trigonal RhNaS₂ [P-3m1] was studied in PBEsol+SOC, where its average electron effective mass equals 0.36 m₀.

Within r2SCAN+rVV10, Cs3LaPu2Te6 [C2/m] is found to have an average electron effective mass of 28.00 m₀.

Within DFT-PBEsol, monoclinic Ga₂Si₂O₇ [C2/m] (uniaxial [001] strain of -2.4%) is found to have an average electron effective mass of 0.38 m₀.

K5AgO2Se [P4/mmm] (+2% uniaxial strain along [001]) was studied in DFT-r2SCAN (remark: doubtful), where its average electron effective mass equals 0.63 m₀.

urea phase IV (CH₄N₂O) (P = 0.5 GPa) was studied in rVV10, where its average electron effective mass equals 0.93 m₀.

tetragonal Pb₅MgO₆ [P4mm] (P = 3 GPa) was studied in r2SCAN+rVV10, where its average electron effective mass equals 0.32 m₀.

Within r2SCAN+rVV10, AgAlTeSe [I212121] is found to have an average electron effective mass of 0.18 m₀.

Within vdW-DF2, an atomically thin sheet of rhombohedral indium monotelluride [R-3m] (2-layer) is found to have an average electron effective mass of 0.11 m₀.

Within r2SCAN+rVV10, rhombohedral MnGeF₄ [R-3m] is found to have an average electron effective mass of 0.67 m₀.

rhombohedral YCaAsS [R3m] was studied in DFT-r2SCAN, where its average electron effective mass equals 0.32 m₀.

orthorhombic magnesium orthogermanate [Fddd] was studied in DFT-r2SCAN, where its average electron effective mass equals 0.36 m₀.

hexagonal lithium niobite [P6₃/mmc] (uniaxial [1-100] strain of -1.5%) was studied in mTASK, where its average electron effective mass equals 1.33 m₀.

Within r2SCAN+rVV10, orthorhombic lead sulfide [Cmcm] is found to have an average electron effective mass of 0.24 m₀. In experiments on PbS (halite, Fm-3m), the electron mass is 0.16 m_e.

Within DFT-r2SCAN, orthorhombic Cs₂TiO₈P₂ [Pnma] is found to have an average electron effective mass of 10.00 m₀.

Within DFT-r2SCAN, monoclinic Rb₂AsF₆Br [C2/m] is found to have an average electron effective mass of 0.98 m₀.

monoclinic Ba₃SiSe₃SO [Cm] was studied in AK13 (remark: doubtful), where its average electron effective mass equals 0.88 m₀.

orthorhombic PdSr₂O₄ [Pbam] was studied in DFT-r2SCAN, where its average electron effective mass equals 2.60 m₀.

rhombohedral Al₃Ga₄NP₆ [R3m] was studied in EV93, where its average electron effective mass equals 0.27 m₀.

Within r2SCAN+rVV10, triclinic C₆H₁₂O₂ [P-1] is found to have an average electron effective mass of 6.70 m₀.

tetragonal Cs₂N₃I [P4/mbm] was studied in DFT-HSE06 (remark: doubtful), where its average electron effective mass equals 0.69 m₀.

HfZrO4 [P-4m2] was studied in DFT-PBEsol, where its average electron effective mass equals 0.81 m₀.

Within r2SCAN+rVV10, triclinic AlHgBr₄ [P-1] is found to have an average electron effective mass of 1.10 m₀.

Within DFT-r2SCAN, Y2BeO4 [Pnma] is found to have an average electron effective mass of 0.55 m₀.

Within HSE06+D3, C4H3N3 [Pc] (+1.5% uniaxial strain along [001]) is found to have an average electron effective mass of 2.74 m₀.

triclinic C₁₀H₈Br₂Cl₂N₂Pd [P-1] was studied in r2SCAN+D3(BJ)-ATM (remark: doubtful), where its average electron effective mass equals 7.82 m₀.

triclinic Ba₄As₅P₇ [P1] was studied in DFT-PBEsol, where its average electron effective mass equals 0.59 m₀.

monoclinic KH₂PO₃S [Cm] (+3% (001) biaxial strain) was studied in DFT-PBEsol, where its average electron effective mass equals 0.45 m₀.

monoclinic ReCa₂Na₃O₆ [C2/m] was studied in DFT-r2SCAN, where its average electron effective mass equals 22.00 m₀.

Within TASK, Sb4TeSe3Cl4 [P3m1] is found to have an average electron effective mass of 0.32 m₀.

triclinic C₂₁H₁₄F₂O₂ [P-1] was studied in r2SCAN+rVV10, where its average electron effective mass equals 6.50 m₀.

Within WC, tetragonal Na₂K₂OBr₂ [I4/mmm] is found to have an average electron effective mass of 0.37 m₀.

rhombohedral CdHgSeS [R3m] was studied in r2SCAN+rVV10, where its average electron effective mass equals 0.04 m₀.